When the strontium tin phosphide Sr5Sn2P6 (Pbam, no. 55) is calculated with r²SCAN+rVV10, the lattice vibrational free energy at 50 K is 31 meV/atom, the lattice vibrational free energy at 100 K is 27 meV/atom, the lattice vibrational free energy at 200 K is 8 meV/atom, the lattice vibrational free energy at 298 K is -23 meV/atom, the lattice vibrational free energy at 600 K is -158 meV/atom and the lattice vibrational free energy at 1000 K is -396 meV/atom. We ran DFT-r2SCAN on the magnesium cadmium zinc sulfide Mg2CdZn2S5 (I-4m2, no. 119) and found that its lattice vibrational free energy at 50 K is 40 meV/atom, its lattice vibrational free energy at 100 K is 37 meV/atom, its lattice vibrational free energy at 200 K is 21 meV/atom, its lattice vibrational free energy at 600 K is -126 meV/atom and its lattice vibrational free energy at 1000 K is -344 meV/atom. When AgGaSiSe4 (I-4, no. 82) is calculated with r²SCAN+rVV10, the lattice vibrational free energy at 50 K is 31 meV/atom, the lattice vibrational free energy at 100 K is 26 meV/atom, the lattice vibrational free energy at 200 K is 4 meV/atom, the lattice vibrational free energy at 298 K is -29 meV/atom, the lattice vibrational free energy at 600 K is -172 meV/atom and the lattice vibrational free energy at 1000 K is -420 meV/atom. We ran r²SCAN+rVV10 on C6O3N6 (P63/m, no. 176) and found that its lattice vibrational free energy at 50 K is 132 meV/atom, its lattice vibrational free energy at 100 K is 130 meV/atom, its lattice vibrational free energy at 200 K is 121 meV/atom, its lattice vibrational free energy at 298 K is 107 meV/atom, its lattice vibrational free energy at 600 K is 38 meV/atom and its lattice vibrational free energy at 1000 K is -99 meV/atom. We ran DFT-r2SCAN on rhombohedral Ca3SiO5 and found that its lattice vibrational free energy at 50 K is 71 meV/atom, its lattice vibrational free energy at 100 K is 70 meV/atom, its lattice vibrational free energy at 200 K is 62 meV/atom, its lattice vibrational free energy at 298 K is 46 meV/atom, its lattice vibrational free energy at 600 K is -37 meV/atom and its lattice vibrational free energy at 1000 K is -202 meV/atom. We ran r²SCAN+rVV10 on AuTa2F12 (P-1) and found that its lattice vibrational free energy at 50 K is 52 meV/atom, its lattice vibrational free energy at 100 K is 48 meV/atom, its lattice vibrational free energy at 200 K is 32 meV/atom, its lattice vibrational free energy at 298 K is 6 meV/atom, its lattice vibrational free energy at 600 K is -109 meV/atom and its lattice vibrational free energy at 1000 K is -319 meV/atom. We ran DFT-r2SCAN on the ruthenium aluminum boride Ru4Al3B2 (P4/mmm, no. 123) and found that its lattice vibrational free energy at 50 K is 57 meV/atom, its lattice vibrational free energy at 100 K is 55 meV/atom, its lattice vibrational free energy at 200 K is 46 meV/atom, its lattice vibrational free energy at 298 K is 29 meV/atom, its lattice vibrational free energy at 600 K is -62 meV/atom and its lattice vibrational free energy at 1000 K is -240 meV/atom. We ran DFT-r2SCAN on Lu2Ru2O7 (Fd-3m) and found that its lattice vibrational free energy at 50 K is 65 meV/atom, its lattice vibrational free energy at 100 K is 63 meV/atom, its lattice vibrational free energy at 200 K is 53 meV/atom, its lattice vibrational free energy at 298 K is 36 meV/atom, its lattice vibrational free energy at 600 K is -53 meV/atom and its lattice vibrational free energy at 1000 K is -226 meV/atom. We ran DFT-r2SCAN on Y3WO6(BO3) (P63, no. 173) and found that its lattice vibrational free energy at 50 K is 78 meV/atom, its lattice vibrational free energy at 100 K is 76 meV/atom, its lattice vibrational free energy at 200 K is 68 meV/atom, its lattice vibrational free energy at 298 K is 52 meV/atom, its lattice vibrational free energy at 600 K is -29 meV/atom and its lattice vibrational free energy at 1000 K is -190 meV/atom. We ran DFT-r2SCAN on the calcium magnesium arsenide CaMg2As2 (P-3m1, no. 164) and found that its lattice vibrational free energy at 50 K is 35 meV/atom, its lattice vibrational free energy at 100 K is 32 meV/atom, its lattice vibrational free energy at 200 K is 16 meV/atom, its lattice vibrational free energy at 298 K is -11 meV/atom, its lattice vibrational free energy at 600 K is -134 meV/atom and its lattice vibrational free energy at 1000 K is -358 meV/atom. We ran r²SCAN+U on Mn2P2O7 (P21/c, no. 14) and found that its lattice vibrational free energy at 50 K is 88 meV/atom, its lattice vibrational free energy at 100 K is 87 meV/atom, its lattice vibrational free energy at 200 K is 78 meV/atom, its lattice vibrational free energy at 298 K is 63 meV/atom, its lattice vibrational free energy at 600 K is -14 meV/atom and its lattice vibrational free energy at 1000 K is -169 meV/atom. We ran DFT-r2SCAN on the lanthanum gold oxide LaAuO (P4/nmm, no. 129) and found that its lattice vibrational free energy at 50 K is 32 meV/atom, its lattice vibrational free energy at 100 K is 25 meV/atom, its lattice vibrational free energy at 200 K is 0.0 meV/atom, its lattice vibrational free energy at 298 K is -36 meV/atom, its lattice vibrational free energy at 600 K is -186 meV/atom and its lattice vibrational free energy at 1000 K is -445 meV/atom. When the barium aluminum oxide BaAl4O7 (C2/c, no. 15) is calculated with DFT-r2SCAN, the lattice vibrational free energy at 50 K is 84 meV/atom, the lattice vibrational free energy at 100 K is 82 meV/atom, the lattice vibrational free energy at 200 K is 75 meV/atom, the lattice vibrational free energy at 298 K is 61 meV/atom, the lattice vibrational free energy at 600 K is -14 meV/atom and the lattice vibrational free energy at 1000 K is -165 meV/atom. We ran r²SCAN+U on Cr2O(PO4) (C2/c) and found that its lattice vibrational free energy at 50 K is 87 meV/atom, its lattice vibrational free energy at 100 K is 86 meV/atom, its lattice vibrational free energy at 200 K is 79 meV/atom, its lattice vibrational free energy at 298 K is 66 meV/atom, its lattice vibrational free energy at 600 K is -5 meV/atom and its lattice vibrational free energy at 1000 K is -153 meV/atom. When the barium manganese oxide Ba4Mn2O7 (Cmce, no. 64) is calculated with r²SCAN+U, the lattice vibrational free energy at 50 K is 48 meV/atom, the lattice vibrational free energy at 100 K is 46 meV/atom, the lattice vibrational free energy at 200 K is 32 meV/atom, the lattice vibrational free energy at 298 K is 10 meV/atom, the lattice vibrational free energy at 600 K is -98 meV/atom and the lattice vibrational free energy at 1000 K is -299 meV/atom. When CsNdTe2 (R-3m) is calculated with r²SCAN+rVV10, the lattice vibrational free energy at 50 K is 14 meV/atom, the lattice vibrational free energy at 100 K is 4 meV/atom, the lattice vibrational free energy at 200 K is -30 meV/atom, the lattice vibrational free energy at 298 K is -76 meV/atom, the lattice vibrational free energy at 600 K is -262 meV/atom and the lattice vibrational free energy at 1000 K is -569 meV/atom. When cubic perovskite RbMgF3 is calculated with DFT-r2SCAN, the lattice vibrational free energy at 50 K is 46 meV/atom, the lattice vibrational free energy at 100 K is 45 meV/atom, the lattice vibrational free energy at 200 K is 33 meV/atom, the lattice vibrational free energy at 298 K is 11 meV/atom, the lattice vibrational free energy at 600 K is -94 meV/atom and the lattice vibrational free energy at 1000 K is -291 meV/atom. We ran r²SCAN+U on NiMnCr2O6 (R3) and found that its lattice vibrational free energy at 50 K is 77 meV/atom, its lattice vibrational free energy at 100 K is 77 meV/atom, its lattice vibrational free energy at 200 K is 72 meV/atom, its lattice vibrational free energy at 298 K is 61 meV/atom, its lattice vibrational free energy at 600 K is -7 meV/atom and its lattice vibrational free energy at 1000 K is -152 meV/atom. We ran r²SCAN+rVV10 on Sn4SeS5 (C2/m) and found that its lattice vibrational free energy at 50 K is 28 meV/atom, its lattice vibrational free energy at 100 K is 23 meV/atom, its lattice vibrational free energy at 200 K is 1 meV/atom, its lattice vibrational free energy at 298 K is -32 meV/atom, its lattice vibrational free energy at 600 K is -175 meV/atom and its lattice vibrational free energy at 1000 K is -425 meV/atom. We ran DFT-r2SCAN on half-Heusler LuNiSb (F-43m, no. 216) and found that its lattice vibrational free energy at 50 K is 26 meV/atom, its lattice vibrational free energy at 100 K is 22 meV/atom, its lattice vibrational free energy at 200 K is 1 meV/atom, its lattice vibrational free energy at 298 K is -31 meV/atom, its lattice vibrational free energy at 600 K is -173 meV/atom and its lattice vibrational free energy at 1000 K is -421 meV/atom. We ran DFT-r2SCAN on the strontium boride SrB6 (Pm-3m, no. 221) and found that its lattice vibrational free energy at 50 K is 114 meV/atom, its lattice vibrational free energy at 100 K is 113 meV/atom, its lattice vibrational free energy at 200 K is 109 meV/atom, its lattice vibrational free energy at 298 K is 100 meV/atom, its lattice vibrational free energy at 600 K is 46 meV/atom and its lattice vibrational free energy at 1000 K is -74 meV/atom. We ran DFT-r2SCAN on RbPd2O3 (R-3m) and found that its lattice vibrational free energy at 50 K is 58 meV/atom, its lattice vibrational free energy at 100 K is 55 meV/atom, its lattice vibrational free energy at 200 K is 43 meV/atom, its lattice vibrational free energy at 298 K is 22 meV/atom, its lattice vibrational free energy at 600 K is -78 meV/atom and its lattice vibrational free energy at 1000 K is -267 meV/atom. When CuAsS2 (Pnma, no. 62) is calculated with r²SCAN+rVV10, the lattice vibrational free energy at 50 K is 36 meV/atom, the lattice vibrational free energy at 100 K is 32 meV/atom, the lattice vibrational free energy at 200 K is 13 meV/atom, the lattice vibrational free energy at 298 K is -15 meV/atom, the lattice vibrational free energy at 600 K is -144 meV/atom and the lattice vibrational free energy at 1000 K is -374 meV/atom. When Ga2TeSeS (Cc, no. 9) is calculated with r²SCAN+rVV10, the lattice vibrational free energy at 50 K is 30 meV/atom, the lattice vibrational free energy at 100 K is 25 meV/atom, the lattice vibrational free energy at 200 K is 4 meV/atom, the lattice vibrational free energy at 298 K is -29 meV/atom, the lattice vibrational free energy at 600 K is -171 meV/atom and the lattice vibrational free energy at 1000 K is -418 meV/atom. When LaSb5O12 (R-3m, no. 166) is calculated with DFT-r2SCAN, the lattice vibrational free energy at 50 K is 67 meV/atom, the lattice vibrational free energy at 100 K is 66 meV/atom, the lattice vibrational free energy at 200 K is 56 meV/atom, the lattice vibrational free energy at 298 K is 39 meV/atom, the lattice vibrational free energy at 600 K is -48 meV/atom and the lattice vibrational free energy at 1000 K is -219 meV/atom. We ran DFT-r2SCAN on Na2WTe4O12 (C2/c, no. 15) and found that its lattice vibrational free energy at 50 K is 61 meV/atom, its lattice vibrational free energy at 100 K is 59 meV/atom, its lattice vibrational free energy at 200 K is 47 meV/atom, its lattice vibrational free energy at 298 K is 27 meV/atom, its lattice vibrational free energy at 600 K is -71 meV/atom and its lattice vibrational free energy at 1000 K is -257 meV/atom. When Hg3CdS4 (I-42m) is calculated with r²SCAN+rVV10, the lattice vibrational free energy at 50 K is 26 meV/atom, the lattice vibrational free energy at 100 K is 18 meV/atom, the lattice vibrational free energy at 200 K is -11 meV/atom, the lattice vibrational free energy at 298 K is -50 meV/atom, the lattice vibrational free energy at 600 K is -214 meV/atom and the lattice vibrational free energy at 1000 K is -490 meV/atom. When Sr2CoWO6 (P21/c) is calculated with r²SCAN+U, the lattice vibrational free energy at 50 K is 59 meV/atom, the lattice vibrational free energy at 100 K is 57 meV/atom, the lattice vibrational free energy at 200 K is 45 meV/atom, the lattice vibrational free energy at 298 K is 25 meV/atom, the lattice vibrational free energy at 600 K is -73 meV/atom and the lattice vibrational free energy at 1000 K is -259 meV/atom. When CsF2 (I4/mmm) is calculated with DFT-r2SCAN, the lattice vibrational free energy at 50 K is 23 meV/atom, the lattice vibrational free energy at 100 K is 16 meV/atom, the lattice vibrational free energy at 200 K is -12 meV/atom, the lattice vibrational free energy at 298 K is -51 meV/atom, the lattice vibrational free energy at 600 K is -214 meV/atom and the lattice vibrational free energy at 1000 K is -489 meV/atom. We ran DFT-r2SCAN on HfSb (P213) and found that its lattice vibrational free energy at 50 K is 23 meV/atom, its lattice vibrational free energy at 100 K is 18 meV/atom, its lattice vibrational free energy at 200 K is -6 meV/atom, its lattice vibrational free energy at 298 K is -41 meV/atom, its lattice vibrational free energy at 600 K is -193 meV/atom and its lattice vibrational free energy at 1000 K is -454 meV/atom. We ran r²SCAN+rVV10 on the barium silver selenide BaAg2Se2 (Pnma, no. 62) and found that its lattice vibrational free energy at 50 K is 17 meV/atom, its lattice vibrational free energy at 100 K is 8 meV/atom, its lattice vibrational free energy at 200 K is -23 meV/atom, its lattice vibrational free energy at 298 K is -66 meV/atom, its lattice vibrational free energy at 600 K is -243 meV/atom and its lattice vibrational free energy at 1000 K is -538 meV/atom. When the cesium lead chloride Cs2PbCl6 (Fm-3m, no. 225) is calculated with r²SCAN+rVV10, the lattice vibrational free energy at 50 K is 22 meV/atom, the lattice vibrational free energy at 100 K is 14 meV/atom, the lattice vibrational free energy at 200 K is -14 meV/atom, the lattice vibrational free energy at 298 K is -53 meV/atom, the lattice vibrational free energy at 600 K is -219 meV/atom and the lattice vibrational free energy at 1000 K is -497 meV/atom.